Calculated properties

## AlGaP₂ in P4̄m2, #115
a fit to the RPA's screening (on r²SCAN's bands) results
inverse range of the screening: 1.23 Å⁻¹

## Bi3NbO7 in C2221
a fit to the RPA's screening (on r²SCAN's bands) results
inverse range of the screening: 1.32 Å⁻¹

## MgGa2O4 in P4122
a fit to the RPA's screening (on r²SCAN's bands) results
inverse range of the screening: 1.45 Å⁻¹

## NiSi3P4 in I-42m
a fit to the RPA's screening (on r²SCAN's bands) results
inverse range of the screening: 1.29 Å⁻¹

## chalcopyrite InLiTe₂
a fit to the RPA's screening (on r²SCAN's bands) results
inverse range of the screening: 1.09 Å⁻¹

## RbSb₃Se₅ in P2₁/c, #14
a fit to the RPA's screening (on r²SCAN's bands) results
inverse range of the screening: 1.16 Å⁻¹

## Al₃CuAs₂Se₂ in P4̄m2, #115
a fit to the RPA's screening (on r²SCAN's bands) results
inverse range of the screening: 1.20 Å⁻¹